First-principles data

Boltzmann equation in r²SCAN+U gives ZnCuAsO$_{4}$ (#144) (temperature: 300) a mean lattice thermal conductivity at 300 K by the Boltzmann equation in r2SCAN+U of 0.80 W/(m K), a lattice thermal conductivity in its worst direction at 300 K by the Boltzmann equation in r2SCAN+U of 0.59 W/(m K), a ratio of the best direction's lattice thermal conductivity to the worst's at 300 K by the Boltzmann equation in r2SCAN+U of 1.56, a mean width of the phonons, as a share of their frequency, in r2SCAN+U at 300 K of 6.6 % and a share of the lattice thermal conductivity that is tunnelling between modes in r2SCAN+U at 300 K of 49 %.